First-principles data

Crystal & Symmetry & Case & Method & Remark & Result \\
\hline
Y2Te2S & Ibam & - & r2SCAN+rVV10 & - & electrons per atom (filled shells, Y 4d) 1.8; electrons per atom (filled shells, Te 5s) 1.7; band centre from the valence band top (filled shells, Te 5s) -10.90 eV; electrons per atom (filled shells, Te 5p) 4.7; band centre from the valence band top (filled shells, Te 5p) -2.43 eV; electrons per atom (filled shells, S 3p) 4.7 \\
Bi2Ba6PS & P21/c & - & r2SCAN+rVV10 & - & magnetisation 0.027 T; spin polarisation at Fermi level 93 % \\
Os2TlLiO8 & C2/m & - & r²SCAN & - & mean Bader basin volume (Li) 3.1 Å³; mean Bader basin volume (Tl) 28.4 Å³; mean Bader basin volume (Os) 13.5 Å³; mean Bader basin volume (O) 16.8 Å³ \\
ZnRhMg3 & Pmmn & - & r²SCAN & - & plasma frequency 5.45 eV; rms Fermi velocity 7.24 ×10⁵ m/s; resistivity times mean free path 12.8 ×10⁻¹⁶ Ω m²; lowest plasma frequency 4.50 eV; highest plasma frequency 6.23 eV; resistivity times mean free path along best axis 9.74 ×10⁻¹⁶ Ω m² \\
ZrNiH3 & Cmcm & holes & r2SCAN+SOC & The undoped crystal's own electrons and holes change the coefficient by 10 μV/K or more up to 10²¹ per cm³ at 300 K, up to 10²¹ at 600 K and up to 10²¹ at 900 K, and the second set's often at heavier doping and lower temperature too. Those values hang on the overlap, and on giving electrons and holes the same relaxation time. r2SCAN can close a real gap & Seebeck coefficient at 300 K (doping 1e+18 per cm³) 1 μV/K; Seebeck coefficient at 300 K (doping 1e+19 per cm³) 1 μV/K; Seebeck coefficient at 300 K (doping 1e+20 per cm³) 1 μV/K; Seebeck coefficient at 300 K (doping 1e+21 per cm³) 1 μV/K \\
junction between YxBi1−xScO3 (x = 0.5) and calcium stannate (substrate: CaSnO3(001)) & - & - & a dielectric-dependent hybrid+SOC & this method failed a lab check: barrier for electrons & electron barrier from the first layer into the second -1.000 eV \\
tetragonal tellurium dioxide (100) on a rhombohedral alumina (01-12) substrate & - & - & r2SCAN+rVV10 & - & work of separation 0.759 J/m²; shortest distance across 1.87 Å; interface dipole -0.603 eV \\
ZrSc2N2 & Immm & - & r²SCAN & - & quadrupole coupling size (Zr) 66.9 MHz; highest NQR line (Zr) 20.1 MHz; field gradient Vzz (N) -0.31 ×10²¹ V/m²; field gradient's asymmetry (N) 0.51; quadrupole coupling size (N) 0.151 MHz; highest NQR line (N) 0.132 MHz \\
Na2Yb2B2TeO10 & P21/c & - & r²SCAN & - & bulk over shear modulus 2.20; longitudinal sound speed 5.53 km/s; transverse sound speed 2.94 km/s; mean sound speed 3.29 km/s; Debye temperature 431 K; minimum lattice thermal conductivity 1.2 W/(m K) \\
BaTi4P6O24 & R-3 & - & r²SCAN & - & mean on site force constant (Ba) 104 N/m; mean on site force constant (Ti) 386 N/m; mean on site force constant (P) 975 N/m; mean on site force constant (O) 347 N/m \\
InCrO4Cl & C2/m & - & r²SCAN & - & mean Bader charge (In) 2.01 e; mean Bader charge (Cr) 2.24 e; mean Bader charge (Cl) -0.57 e; mean Bader charge (O) -0.92 e \\
rhombohedral strontium cyanamide (01-12)/orthorhombic platinum dioxide (100) heterointerface & - & - & r2SCAN+rVV10 with HSE06 band edges & - & valence offset (film less substrate) -0.27 eV; conduction offset (film less substrate) 2.03 eV \\
Cd13Na & Fm-3c & - & r²SCAN & - & magnetic moment 0.00 μB/atom \\
Sr3Ba2Sb3 & P63/mcm & - & r2SCAN+rVV10 & - & plasma frequency 0.77 eV; rms Fermi velocity 2.51 ×10⁵ m/s; resistivity times mean free path 220 ×10⁻¹⁶ Ω m²; lowest plasma frequency 0.47 eV; highest plasma frequency 1.16 eV; resistivity times mean free path along best axis 103 ×10⁻¹⁶ Ω m² \\
TaNi5Zn2 & I4/mmm & - & Eliashberg theory (on r2SCAN's linear response, with PBEsol's spin-orbit correction) & - & Sommerfeld coefficient γ in r2SCAN, with any correction for spin-orbit coupling 6.76 mJ/(mol K²); superconducting temperature by anisotropic Eliashberg theory in r2SCAN, with any correction for spin-orbit coupling 0.0 K; electron-phonon coupling λ 0.18; superconducting temperature by isotropic Eliashberg theory 0.0 K; product of λ and the phonons' mean square energy in r2SCAN, with any correction for spin-orbit coupling 75 meV²; logarithmic mean energy of the phonons that couple in r2SCAN, with any correction for spin-orbit coupling 17.1 meV \\
SnCa2Te3 & Immm & at 300 kelvin & r2SCAN+rVV10 & - & median free path (heat carriers) 13 nm; median speed (heat carriers) 1.7 km/s; median lifetime (heat carriers) 6.6 ps \\
amorphous Si55Ca20Zr17B8 oxide & - & - & r2SCAN+rVV10 & a learned potential made the glass & density 2.94 g/cm³ \\
BSb & F-43m & - & vdW-DF-cx & - & formation energy 0.35 eV/atom \\
delafossite CuLaO2 & R-3m & -1.5% isotropic strain within the (11-20) plane & PET-MAD-S 1.6+D3(BJ) (machine-learned potential) & - & energy relative to the unstrained cell 4.553 meV/atom; mean in-plane stress, positive in tension -2.792 GPa \\
CdMg3Ca2Ba2 & Fmmm & SL with (m, n) = (1, 1) & mBEEF & doubtful: it includes the strain energy of another functional's geometry & formation energy -0.08 eV/atom \\
cubic iron (100) on a defect chalcopyrite zinc aluminum selenide (100) substrate & - & - & r2SCAN+rVV10 & - & shortest distance across 2.43 Å; interface dipole -1.71 eV \\
CrRb2Te3O12 & R-3m & - & r²SCAN & - & electron mass (in the ab plane) 3.1 m_e; electron mass (along c) 0.96 m_e \\
carbon & C2/m & [100] axis strained uniaxially by +0.5% & MEAM (force field) & doubtful: it relaxed to a cell whose proportions differ from the given one's by over 8% & energy relative to the unstrained cell 0.079 meV/atom; uniaxial stress, positive in tension 0.944 GPa \\
Ni2(TeO3)Cl2 & P21/m & - & r2SCAN+U+rVV10 & - & mean Bader charge (Ni) 1.30 e; mean Bader charge (Te) 2.38 e; mean Bader charge (Cl) -0.65 e; mean Bader charge (O) -1.23 e \\
Co4IrTa & F-43m & neutral vacancy on the Ir sublattice, 24 atoms/cell & PBEsol+DMFT & - & largest lasting moment of a d shell in the paramagnet 0.566 μB; largest instantaneous moment of a d shell 1.544 μB \\
TeSe & P1 & electrons & HSE06+SOC & - & Seebeck coefficient at 300 K (doping 1e+18 per cm³) -314 μV/K; Seebeck coefficient at 300 K (doping 1e+19 per cm³) -147 μV/K; Seebeck coefficient at 300 K (doping 1e+20 per cm³) -74 μV/K; Seebeck coefficient at 300 K (doping 1e+21 per cm³) -47 μV/K \\
Zn2GaO2N & Cmc21 & N on O's site & r2SCAN with HSE06 band edges & - & zero phonon line (hole capture at charge -1) 1.34 eV; relaxation energy (hole capture at charge -1) 0.33 eV; mean phonon energy (hole capture at charge -1) 49 meV; lower bound on the Huang Rhys factor (hole capture at charge -1) 6.8; classical barrier to nonradiative capture (hole capture at charge -1) 0.76 eV; emission peak if radiative (hole capture at charge -1) 1.01 eV \\
MnAcGeO5 & C2/c & - & r2SCAN+U & - & field gradient Vzz (Mn) -4.65 ×10²¹ V/m²; field gradient's asymmetry (Mn) 0.17; quadrupole coupling size (Mn) 37.1 MHz; highest NQR line (Mn) 11.1 MHz; field gradient Vzz (Ac) 28.4 ×10²¹ V/m²; field gradient's asymmetry (Ac) 0.39 \\
Ga2Na2OSe3 & C2 & [010] axis strained uniaxially by -1% & GGA-PBEsol & - & theoretical band gap 1.69 eV \\
tetragonal tin (100) on a cubic scandium arsenide (100) substrate & - & - & r2SCAN+rVV10 & - & work of separation 0.822 J/m²; shortest distance across 2.86 Å; contact potential -0.229 eV \\
InVBF6 & P1 & - & r2SCAN+SOC & - & spin magnetisation 0.25 T \\
SrAuScS3 & P21/m & at 300 K & r²SCAN & - & median free path (heat carriers) 10 nm; median speed (heat carriers) 1.7 km/s; median lifetime (heat carriers) 6.2 ps \\